Crystal; Symmetry; System; Functional; Result
tetragonal CaScPt; #129; -; r²SCAN; "magnitude of CQ(Sc) 5.85 MHz; highest-frequency Sc NQR line 1.25 MHz"
La2MoSiO8; P21/c; -; r²SCAN; "La 5d electron count per atom (filled states) 1.1; occupied La 5d band center relative to the valence band maximum -2.98 eV; La 4f electron count per atom (filled states) 0.2; occupied La 4f band center relative to the valence band maximum -1.96 eV; Mo 4d electron count per atom (filled states) 3.4; occupied Mo 4d band center relative to the valence band maximum -4.65 eV"
CaHgGe; P63/mmc; -; SCAN; electronic density of states near the Fermi level (within about 0.2 eV) 0.142 states/eV per atom
hexagonal TiSnSe2; #194; -; r²SCAN; volume per atom 23.9 Å^3/atom
tetragonal Cu2InBS4; #82; at 600 K; r²SCAN; "lattice thermal conductivity κL of an individual 100 nm crystallite along the a axis 1.5 W/m-K; b-axis κph within one 100 nm crystallite 1.5 W/m-K; lattice contribution to the thermal conductivity along c within one grain of size 100 nm 1.4 W/m-K"
rhombohedral K2HgUI6; #146; -; r2SCAN+U; "occupied U 5f band center relative to the valence band maximum -1.19 eV; I 5p electron count per atom (filled states) 5.4; occupied I 5p band center relative to the valence band maximum -1.71 eV"
rhombohedral Ca5Mn8O13; #160; -; r2SCAN+U; "DOS effective mass md* of the conduction band 0.37 m_0; Nc at 300 K 5.6e+18 per cm³; energy distance to the next-lowest conduction band with the same spin orientation 0.50 eV; separation between the spin-up and spin-down conduction band minima 0.07 eV; effective hole mass 3.3 m_0; density-of-states mass md* for holes 2.1 m_0"
monoclinic KEuSiS4; #4; -; HSE06; "ε_inf 4.74; refractive index 2.18; birefringence magnitude 0.433; reflectivity below the band gap 0.137; electronic part of the polarisability (αel) 24.0 Å³ per formula unit"